Sr2RuSbO6 (space group P21/c) by r2SCAN => Néel transition temperature 12 K, molecular-field ordering temperature 16 K, asymptotic Curie temperature -15 K, energy span of the magnon dispersion 11 meV, largest spin-wave velocity 6.0 km/s, minimum magnon velocity v_min 3.1 km/s
orthorhombic CsPbBr3 by r2SCAN+rVV10 (remark: without LO-TO splitting) => maximum zone-center phonon frequency (no LO-TO splitting) 151 cm-1
In4Se3S (space group R3m), +1% biaxial strain in the (0001) plane by r2SCAN+D3(BJ) => a 4.025 angstrom, unit-cell edge length c 49.75 angstrom, density 5.197 g cm⁻³, average nearest-neighbor distance 2.623 angstrom, minimum first-shell coordination distance d_min of S 2.561 angstrom, longest S bond length in the first coordination shell 2.561 angstrom
TiAu3Zn2 (space group P4/mmm), (110) surface, 10.8 Å film by HSE06 (remark: doubtful) => spin polarisation of the electronic states near the Fermi level 14.58 %
AgCuHgSiSe4 (space group I-4) by r2SCAN + SOC (remark: The undoped crystal's own electrons and holes change the coefficient by 10 μV/K or more up to 10¹⁸ per cm³ at 300 K, up to 10¹⁹ at 600 K and up to 10²⁰ at 900 K, and the second set's often at heavier doping and lower temperature too. Those values, of which some even have their sign reversed, hang on the gap, and on giving electrons and holes the same relaxation time. r2SCAN usually makes a gap too narrow. HSE06 gives these bands a gap of 0.80 eV) => intrinsic electrical conductivity in the a direction divided by the relaxation time at 300 K 0.083 ×10¹⁸ per Ω m s, intrinsic electrical conductivity in the a direction divided by the relaxation time at 600 K 0.83 ×10¹⁸ per Ω m s, intrinsic electrical conductivity in the a direction divided by the relaxation time at 900 K 2.4 ×10¹⁸ per Ω m s, σ_c/τ (undoped, 300 K) 0.063 ×10¹⁸ per Ω m s, σ_c/τ (undoped, 600 K) 0.64 ×10¹⁸ per Ω m s, σ_c/τ (undoped, 900 K) 1.7 ×10¹⁸ per Ω m s
CBrN (space group Pmmn, no. 59), biaxial ε_∥ = -1.6%, (010) plane by rVV10 => total energy per atom referenced to zero strain 1.850 meV per atom, average in-plane stress (σ_xx + σ_yy)/2 (tensile > 0) -0.924 GPa
Ba2(H2PO3)2(C2O4) (space group C2/c) by r2SCAN+rVV10 and r2SCAN => frequency of the most intense IR-active phonon 2891 cm-1, maximum IR mode intensity 4348 km/mol, total intensity of the IR-active modes 15382 km/mol, highest polar LO phonon frequency 2960 cm-1
Tl2ScInO6 (space group R3, no. 146) by r2SCAN => mean Bader charge on thallium atoms 1.58 e, mean Bader charge on scandium atoms 2.13 e, mean Bader charge on indium atoms 1.97 e, mean Bader charge on oxygen atoms -1.21 e
KCuTiTeSe2 (space group Cmcm, no. 63) by r2SCAN+rVV10 => Ti-projected spin moment magnitude from a calculation with spin-orbit coupling 0.19 μB
ScAuGaAl (space group Pmmm, no. 47) by r2SCAN => Ga 4p PDOS per atom integrated over occupied states 2.4, DOS-weighted average of E − E_F over occupied Ga 4p states -3.32 eV, Al 3p PDOS per atom integrated over occupied states 2.2, DOS-weighted average of E − E_F over occupied Al 3p states -3.67 eV
Y2ZnB2 (space group Cmmm) by r2SCAN => mean Bader charge on yttrium atoms 1.58 e, mean Bader charge on zinc atoms -1.11 e, mean Bader charge on boron atoms -1.02 e
ZrAuGa (space group P63/mmc) by r2SCAN => magnetic moment per atom 0.00 μB per atom